Calculated properties

Crystal & Symmetry & Functional & Result \\
\hline
BaFSbZn & P4/nmm & DFT (PBEsol) & cell volume (Z = 2) 187.4 Å³ \\
Al2SnBi2 & I4/mmm & DFT (PBEsol) & cell volume (10 atoms) 256.6 Å³ \\
BiOY3 & Pm-3m & AM05 & cell volume (5 atoms) 107.4 Å³ \\
GaRuSc & P-62m & r2SCAN meta-GGA & cell volume 148.0 Å³; number of atoms in the cell 9; volume per atom 16.45 Å³ \\
ScSbSe3 & R3m & r2SCAN+rVV10 & cell volume (hexagonal axes) 383.4 Å³; number of atoms in the cell 15; volume per atom 25.56 Å³ \\
FInO3Se & P-1 & SevenNet-0 (machine-learned potential) & cell volume 187.2 Å³; number of formula units Z 2; volume per atom 15.60 Å³ \\
pyrite-type GeN2 & - & r2SCAN meta-GGA & cell volume 102.4 Å³; number of atoms in the cell 12 \\
NSc & P-6m2 & MS2 & cell volume (2 atoms) 23.33 Å³ \\
Mo2RuW & Fm-3m & rSCAN & cell volume 244.4 Å³; number of atoms in the cell 16 \\
YAgO2 & P63/mmc & DFT (PBEsol) & cell volume (Z = 2) 129.1 Å³ \\
AgAu3Li4Se4 & C2/m & DFT (PBEsol) & cell volume 508.0 Å³; number of atoms in the cell 24 \\
PtTe2Se2 & C2/m & r2SCAN+rVV10 & cell volume 276.2 Å³; number of atoms in the cell 10 \\
WMoSSe3 & P21/m & HSE06+D3 & cell volume 235.4 Å³; number of atoms in the cell 12; volume per atom 19.61 Å³ \\
AlRu6 & R-3 & r2SCAN meta-GGA & cell volume (hexagonal axes, 21 atoms) 296.0 Å³ \\
BaGa2PbO6 & R-3 & vdW-DF2 & cell volume (hexagonal axes, Z = 3) 520.0 Å³ \\
PdS6Br2 & P-1 & r2SCAN+rVV10 & cell volume 212.3 Å³; number of atoms in the cell 9 \\
ordered Hf0.25Zr0.75O2 & Amm2 & CHGNet 0.3.0+D3(BJ) (machine-learned potential) & cell volume 272.2 Å³; number of atoms in the cell 24 \\
CuAg & Pmma & DFT-LDA & cell volume 54.15 Å³; number of atoms in the cell 4 \\
Nb2Pt & P4/nmm & r2SCAN meta-GGA & cell volume 103.3 Å³; number of formula units Z 2; volume per atom 17.22 Å³ \\
Al & Pm-3n & mBEEF & cell volume 131.7 Å³; number of atoms in the cell 8; volume per atom 16.46 Å³ \\
GdScZn4 & P6/mmm & r2SCAN meta-GGA & cell volume (6 atoms) 112.9 Å³ \\
Hf4NiSb & P4/mcc & SevenNet-0 (machine-learned potential) & cell volume (Z = 2) 242.9 Å³; volume per atom 20.24 Å³ \\
AlO4SmSr & I4mm & r2SCAN+rVV10 & cell volume 168.1 Å³; number of formula units Z 2; volume per atom 12.01 Å³ \\
AlCo2Ge2 & P3m1 & r2SCAN+rVV10 & cell volume (Z = 1) 65.10 Å³ \\
Mg2S4Si & Fd-3m & r2SCAN meta-GGA & cell volume (56 atoms) 1051 Å³ \\
FINa & I4/mmm & r2SCAN-L & cell volume 285.0 Å³; number of atoms in the cell 12 \\
AlGa2InP4 & Pm & DFT (PBEsol) & cell volume 343.2 Å³; number of formula units Z 2 \\
BaO6SrTi2 & Fm-3m & DFT (PBEsol) & cell volume (40 atoms) 490.2 Å³; volume per atom 12.26 Å³ \\
O3-CoNaO2 & R-3m & DFT-LDA & cell volume (hexagonal axes, Z = 3) 107.5 Å³ \\
BaCa2Al & P4/mmm & r2SCAN+SOC & cell volume 153.6 Å³; number of atoms in the cell 4; volume per atom 38.40 Å³ \\
Ge2Si7Sn3 & P3m1 & DFT (PBEsol) & cell volume (12 atoms) 285.8 Å³ \\
AlBN2 & P3m1 & PET-MAD-S 1.6 (machine-learned potential) & cell volume 32.83 Å³; number of atoms in the cell 4 \\